Simulation summary

Calculations on Nb4AlC3 in P63/mmc with r²SCAN yield a magnetic moment per formula unit of 0.00 μB.

Calculations on Cs4MoO5 in C2 with r²SCAN yield a magnetic moment per formula unit of 0.00 μB.

With r²SCAN, we obtain for cubic perovskite BaRuO3 in Pm-3m a magnetic moment per formula unit of 2.13 μB.

Calculations on Tl2MnBrCl5 in I4mm with vdW-DF-cx (remark: another spin order may be lower) yield a magnetic moment per formula unit of 3.00 μB.

Calculations on BaNbO3 in P63/mmc with r²SCAN+rVV10 yield a magnetic moment per formula unit of 0.00 μB.

Calculations on Ta2NiPt9 in P4/mmm with r²SCAN yield a magnetic moment per formula unit of 0.00 μB.

Calculations on Mg2MnIr5B2 in P4/mbm with GGA-PBE yield a magnetic moment per formula unit of 0.00 μB.

Calculations on LaRh4Te in P-6m2 with r²SCAN yield a magnetic moment per formula unit of 0.00 μB.

With r²SCAN, we obtain for MgRe2N4 in Pbcn a magnetic moment per formula unit of 0.00 μB.

With GGA-PBEsol, we obtain for Ce3TaO6Cl3 in P63/m (remark: another spin order may be lower) a magnetic moment per formula unit of 2.00 μB.

Calculations on CdGa2SiN4 in I-42m with r²SCAN yield a magnetic moment per formula unit of 0.00 μB.

Calculations on CoPtNi2 in P4mm with GGA-PBE (remark: another spin order may be lower) yield a magnetic moment per formula unit of 3.39 μB.

With r²SCAN, we obtain for La3Cu4P4O2 in I4/mmm a magnetic moment per formula unit of 0.00 μB.

Calculations on Zr2TiPd2In3 in Amm2 with HSE03 yield a magnetic moment per formula unit of 0.2 μB.

Calculations on CoAlGe in P4/nmm with SOGGA11 yield a magnetic moment per formula unit of 0.41 μB.

With r²SCAN, we obtain for Mg2Co3Ge in P63/mmc a magnetic moment per formula unit of 0.00 μB.

With GGA-PBE, we obtain for SrPbHf2O6 in Pmn21 a magnetic moment per formula unit of 0.00 μB.

Calculations on Rb2Pt in Fm-3m with rev-vdW-DF2 yield a magnetic moment per formula unit of 0.00 μB.

Calculations on TlSnF3 in Cm with r²SCAN+rVV10 yield a magnetic moment per formula unit of 0.00 μB.

Calculations on Tb5Ni2Tl in I4/mcm with r²SCAN (remark: 4f moments left out; the magnetic order is undecided) yield a magnetic moment per formula unit of 0.36 μB.

Calculations on Pb2CuO2Br2 in P21/m with r²SCAN+rVV10 yield a magnetic moment per formula unit of 0.00 μB.

With PBE0, we obtain for NaMnO2 in P-1 a magnetic moment per formula unit of 0.00 μB.

Calculations on ziesite (Cu2V2O7) with GGA-PBEsol (remark: not the ground state) yield a magnetic moment per formula unit of 2.00 μB.

With r²SCAN+U, we obtain for HTB-FeF3 in Cmcm a magnetic moment per formula unit of 0.00 μB.

With r²SCAN, we obtain for NaZn2Ga2 in I4/mmm a magnetic moment per formula unit of 0.00 μB.

Calculations on Mn3AuN in P-4m2 with PBEsol+SOC yield a magnetic moment per formula unit of 0.00 μB.

Calculations on Li2Al7O2N6F in I-4m2 with r²SCAN yield a magnetic moment per formula unit of 0.00 μB.

With r²SCAN, we obtain for LaZnSi in I-4m2 a magnetic moment per formula unit of 0.23 μB.

Calculations on CoPtPdNi in I-4m2 with PBEsol+SOC yield a magnetic moment per formula unit of 3.14 μB.

Calculations on Cs2MoOF5 in I4mm with mBJ (remark: another spin order may be lower) yield a magnetic moment per formula unit of 1.00 μB.

With r²SCAN+rVV10, we obtain for Zn3Ga2GeSe4S4 in P-4 a magnetic moment per formula unit of 0.00 μB.

Calculations on Zr3TaN2 in Cmcm with r²SCAN yield a magnetic moment per formula unit of 0.00 μB.